Within r²SCAN, MgCoAl$_4$ (Pmma) is found to have a total spin moment per formula unit of 0.00 μB.
Within r2SCAN+rVV10, W$_7$MoSe$_{16}$ (P-6m2) is found to have a magnetic moment of 0.00 μB/formula unit.
Within GGA-PBEsol, VPd$_2$Zn (Fmmm) is found to have a magnetic moment of 0.00 μB per formula unit.
Within optB86b-vdW, Ba$_3$IrAu (R3) is found to have a magnetic moment of 0.00 μB per formula unit.
ScPd$_2$CuAu$_6$ (Cmmm) was studied in r²SCAN, where its total magnetic moment equals 0.00 μB per formula unit.
defect chalcopyrite ZnAl$_2$Te$_4$ was studied in HSE06+D3, where its net magnetisation equals 0.00 μB per formula unit.
C$_4$H$_{24}$Cl$_2$N$_8$NiO$_8$Se$_4$ (P-1) was studied in revPBE0 (remark: another spin order may be lower), where its magnetic moment equals 2.00 μB per formula unit.
antifluorite Na2S (Fm-3m) was studied in r²SCAN, where its magnetic moment equals 0.00 μB per formula unit.
Within r2SCAN+rVV10, RbNa$_2$CuO$_2$ (I4/mmm) is found to have a total spin moment per formula unit of 0.00 μB.
Within r²SCAN, LaCuSn (P6$_3$/mmc) is found to have a magnetic moment of 0.00 μB per formula unit.
Ce$_3$Co$_2$Ge$_7$ (Cmmm) was studied in r²SCAN, where its total magnetic moment equals 1.28 μB per formula unit.
RhPdAg$_4$ (Pmmm) was studied in PBEsol+SOC (remark: another spin order may be lower), where its net magnetic moment equals 0.57 μB per formula unit.